| compound | symmetry | case | theory | remark | result |
|---|---|---|---|---|---|
| KInSn$_2$Br$_6$ | No. 15 | - | r2SCAN+rVV10 | - | energy above hull 53 meV/atom; cohesive energy 2.95 eV/atom; density 4.39 g/cm³; formation energy with spin-orbit coupling -1.005 eV/atom |
| BaAg$_2$GeF$_8$ | No. 10 | - | r2SCAN meta-GGA | - | elastic constant (C44) 8.7 GPa; elastic constant (C55) 8.7 GPa; elastic constant (C66) 6.3 GPa; elastic constant (C15) -8.9 GPa; elastic constant (C25) -3.2 GPa; elastic constant (C35) -12.1 GPa |
| Ti$_2$CoSi$_2$ | No. 12 | - | r2SCAN meta-GGA | - | energy of formation -0.75 eV/atom |
| SrPd | No. 63 | hole-type charge carriers | r2SCAN with spin–orbit coupling | The undoped crystal's own electrons and holes change the coefficient by 10 μV/K or more up to 10²¹ per cm³ at 300 K, up to 10²¹ at 600 K and up to 10²¹ at 900 K, and the second set's often at heavier doping and lower temperature too. Those values, of which some even have their sign reversed, hang on the overlap, and on giving electrons and holes the same relaxation time | Seebeck coefficient at 900 K (doping 1e+18 per cm³) -19 μV/K; Seebeck coefficient at 900 K (doping 1e+19 per cm³) -18 μV/K; Seebeck coefficient at 900 K (doping 1e+20 per cm³) -13 μV/K; Seebeck coefficient at 900 K (doping 1e+21 per cm³) 30 μV/K |
| Co$_2$Pt$_4$Ni$_3$ | No. 12 | - | PET-OMat-S (machine-learned potential) | - | volume 13.2 Å³/atom |
| CeGdAs | No. 139 | - | r2SCAN meta-GGA | - | net moment 2.27 μB/atom |
| Na$_3$CrH$_6$ | No. 12 | -1.5% biaxial strain parallel to (001) | HSE06+BSE | - | binding energy of the lowest direct exciton 2.688 eV; energy of the lowest bright exciton 3.803 eV; onset of strong absorption (10 per μm) 3.679 eV |
| MoO3 | Cmcm | - | r2SCAN meta-GGA | - | mean Bader charge (Mo) 2.88 e; mean Bader charge (O) -0.96 e |
| Li$_2$NiTiO$_4$ | No. 10 | - | r2SCAN+U | - | shear modulus 78 GPa; Young's modulus 196 GPa |
| Tb2CdS4 | Pnma | - | r2SCAN meta-GGA | 4f moments left out | net moment 0.00 μB/atom |
| Hf$_3$IrAl$_3$Si$_2$ | No. 189 | - | r2SCAN meta-GGA | - | mean Bader charge (Hf) 1.44 e; mean Bader charge (Ir) -4.30 e; mean Bader charge (Al) 1.74 e; mean Bader charge (Si) -2.61 e |
| Nb$_4$MnFe$_3$ | No. 229 | - | SevenNet-l3i5 (machine-learned potential) | - | volume 14.2 Å³/atom |